First-principles data

Crystal & Space group & Method & avg. Bader charge (Sr) [e] & avg. Bader charge (Ni) [e] & avg. Bader charge (C) [e] \\
\hline
SrNiC2 & Amm2 & r2SCAN meta-GGA & 1.45 & 0.18 & -0.82 \\